crystal; symmetry; theory; largest spin moment on one atom [μB]
BaCuSnF6; C2; MGGAC; 0.797